DFT results

elpasolite Cs2NaInF6 by r²SCAN => theoretical density 4.90 g cm⁻³, energy relative to competing phases -42 meV/atom, atomisation energy per atom 4.03 eV/atom; vs experimental value: density 4.87 g/cm³ (K2NaCrF6 type, X-ray density)
Na2In2Se3S (Cm, no. 8) by GGA-PBEsol => vt (polycrystal) 2.313 km s⁻¹, ΘD (elastic) 268.8 K
Sr3PbO4 (Pm-3m, no. 221) by HSE06 => calculated minimum direct band gap 2.18 eV
Hf3Mo3BeAs2 (P-62m) by GGA-PBEsol => calculated energy gap 0.00 eV
MnAlSi (Fdd2) by HSE06 => calculated energy gap 0.43 eV
LuBiTa2O8 (I-4, no. 82) by r²SCAN => net magnetic moment μ 0.00 μ_B/atom
Pa4OsTe3 (Im-3m, no. 229) by r²SCAN => theoretical density 12.21 g cm⁻³, energy relative to competing phases 413 meV/atom, atomisation energy per atom 5.40 eV/atom, electronic density of states at the Fermi level N(EF) 1.52 per eV per atom
L12 Cu3Pt by GGA-PBEsol => DOS within ~0.4 eV of EF 0.415 states/eV per atom, Voigt–Reuss–Hill shear modulus 64.68 GPa, isotropic Young's modulus in the Voigt–Reuss–Hill (VRH) scheme 175.0 GPa, max. Γ phonon freq. (computed cell) 240.5 cm^-1, ΔE_mix vs. Fm-3m Pt and Fm-3m Cu -134.0 meV/atom, polycrystalline Poisson's ratio ν (Hill average) 0.353
lithium yttrium tungstate (C2/c, no. 15) by HSE06 => calculated energy gap 6.12 eV
SrCaHg4 (P6/mmm) by anisotropic Eliashberg theory in PBEsol => anisotropic Eliashberg Tc 0.8 K
ordered Sn0.375Si0.625 (P-4m2, no. 115) by GGA-PBEsol (remark: doubtful: the gap is so narrow that the bands may be crossed or inverted) => calculated lowest direct band-gap energy E_dir 0.204 eV
AuPb3 (I-42m, no. 121) by r²SCAN => theoretical density 12.36 g cm⁻³, energy relative to competing phases -3 meV/atom, atomisation energy per atom 3.03 eV/atom, electronic density of states at the Fermi level N(EF) 0.45 per eV per atom; vs experimental value: density 12.8 g/cm³ (tetragonal)
NiAs-type MnSe (P63/mmc) by HSE06 => calculated energy gap 2.11 eV; vs experimental value: MnSe (NaCl type, Fm-3m): band gap 2.5 eV
YScIn2N4 (R-3m) by r²SCAN (remark: doubtful) => electron effective mass m* 0.22 mₑ
(1 1 0)-oriented FePtGa2 surface (P4/mmm, no. 123), 6.3 Å thick film by LDA (remark: doubtful) => DOS within ~0.2 eV of EF 1.057 states/eV per atom
alpha-beryllium sulfate by PET-OMAD-S (machine-learned potential) => c44 42.19 GPa, polycrystalline Poisson's ratio ν (Hill average) 0.090, longitudinal acoustic velocity (polycrystalline average) 5.733 km s⁻¹, vt (polycrystal) 3.848 km s⁻¹, ΘD (elastic) 547.5 K
ZrRuNiSi2 (I-4m2) by GGA-PBEsol => formation energy per atom -0.84 eV/atom
RbBi2F7 (P-3m1, no. 164) by HSE06 => calculated minimum direct band gap 6.79 eV
TaW2 (I4/mmm, no. 139) by EAM (force field) => volume per atom 16.4 Å³ per atom
half-Heusler lithium zinc arsenide by GGA-PBEsol => lattice thermal conductivity (κxx + κyy + κzz)/3 at 300 K 6.473 W/(m K), κl,avg (300 K, no isotope scattering) 6.634 W/(m K)
CaPt2 (P63/mmc, no. 194) by r²SCAN => theoretical density 12.71 g cm⁻³, energy relative to competing phases 62 meV/atom, atomisation energy per atom 5.44 eV/atom, electronic density of states at the Fermi level N(EF) 0.46 per eV per atom
Cs4BaU3O12 (Im-3m) by r²SCAN => theoretical density 7.17 g cm⁻³, energy relative to competing phases 38 meV/atom, atomisation energy per atom 5.74 eV/atom
RhIrPt (P3m1) by r²SCAN => formation energy per atom -0.01 eV/atom
half-Heusler MgPtSb (F-43m) by r²SCAN => volume per atom 20.7 Å³ per atom